{"compound": "Pd5Pt5Cu2", "space_group": "No. 12", "method": "DFT (r2SCAN)", "energy above hull [meV/atom]": 16, "cohesive energy [eV/atom]": 4.80, "states at Fermi level [per eV per atom]": 1.21, "unenhanced Sommerfeld coefficient [mJ/(mol K²)]": 34.3, "density [g/cm³]": 15.55, "formation energy with spin-orbit coupling [eV/atom]": -0.077}
{"compound": "LaCO", "space_group": "No. 12", "method": "DFT (r2SCAN)", "isochoric heat capacity (50 K) [J/(mol K)]": 11.4, "isochoric heat capacity (100 K) [J/(mol K)]": 31.8, "isochoric heat capacity (200 K) [J/(mol K)]": 54.0, "isochoric heat capacity (298 K) [J/(mol K)]": 61.8, "isochoric heat capacity (600 K) [J/(mol K)]": 69.3, "isochoric heat capacity (1000 K) [J/(mol K)]": 72.0}
{"compound": "Ca2CoRhO6", "space_group": "No. 2", "method": "r2SCAN+U", "energy above hull [meV/atom]": 73, "states at Fermi level [per eV per atom]": 0.23, "unenhanced Sommerfeld coefficient [mJ/(mol K²)]": 5.4, "density [g/cm³]": 5.00}
{"compound": "V4Ru8Ga3Si", "space_group": "No. 47", "method": "PBEsol+DMFT", "electronic heat capacity coefficient γ [mJ/(mol K²)]": 18.83}
{"compound": "Ba3TeO6", "space_group": "No. 14", "method": "r2SCAN, harmonic, at constant volume", "harmonic heat capacity at 298 K by r2SCAN [J/(mol K)]": 205}
{"compound": "Ca2Pt3AlGe4", "space_group": "P-4m2", "method": "DFT (r2SCAN)", "energy above hull [meV/atom]": 84, "cohesive energy [eV/atom]": 4.80, "states at Fermi level [per eV per atom]": 0.39, "unenhanced Sommerfeld coefficient [mJ/(mol K²)]": 9.3, "density [g/cm³]": 8.69, "formation energy with spin-orbit coupling [eV/atom]": -0.754}
{"compound": "SrCr4Se8", "space_group": "No. 166", "method": "r2SCAN+rVV10", "isochoric heat capacity (50 K) [J/(mol K)]": 104, "isochoric heat capacity (100 K) [J/(mol K)]": 214, "isochoric heat capacity (200 K) [J/(mol K)]": 289, "isochoric heat capacity (298 K) [J/(mol K)]": 307, "isochoric heat capacity (600 K) [J/(mol K)]": 320, "isochoric heat capacity (1000 K) [J/(mol K)]": 322}
{"compound": "Nb2Ru3", "space_group": "No. 139", "method": "PBEsol+DMFT", "electronic heat capacity coefficient γ [mJ/(mol K²)]": 13.095}